DFT results

orthorhombic TaHfSi (space group Fmmm) was studied in PBEsol (remark: without LO-TO splitting), where its highest Γ-point phonon frequency equals 399 1/cm.
Within r2SCAN, orthorhombic SrYCu10 (space group Pmmm) is found to have an average volume per atom of 15 Å³ per atom.
Within r2SCAN, cubic Ni8FeS8 (space group Fm-3m) is found to have a Ni 3d projected DOS at the Fermi level (states/eV per Ni atom) of 0.81, a Fe 3d projected DOS at the Fermi level (states/eV per Fe atom) of 0.68 and a S 3p projected DOS at the Fermi level (states/eV per S atom) of 0.45.
Mg4ScTi3Rh4Pt4 (space group P-42m) was studied in HSE06, where its computed VBM–CBM gap equals 0.0 eV.
LaYTl2Te4 (space group P2/m) was studied in vdW-DF-cx (remark: doubtful: it includes the strain energy of another functional's geometry), where its formation energy per atom equals -1.1 eV atom⁻¹.
Within r2SCAN, monoclinic MgZn3O4 (space group Cm) (absolute temperature 600 K) is found to have a single-grain lattice thermal conductivity κ_l (a axis, 100 nm grain) of 7.3 W/m-K, an intragranular κ_lat along the b axis (grain size 100 nm) of 9.4 W/m-K and a lattice thermal conductivity along the c axis within a single 100 nm grain of 6.9 W/m-K.
Within HSE06, H_i in strontium-titanium-oxygen glass (20 at.% Sr, 20 at.% Ti and 60 at.% O) (site-to-site average) (remark: this method failed its lab check; a learned potential made the glass; only 3 of 6 sites gave a value) is found to have an effective correlation energy U for charge state 0 of 0.05 eV.
Within r2SCAN+U, monoclinic Sr2AmMoO6 (space group P21/c) is found to have a computed minimum direct band gap of 0.13 eV and a computed fundamental gap including spin–orbit effects of 0.00 eV.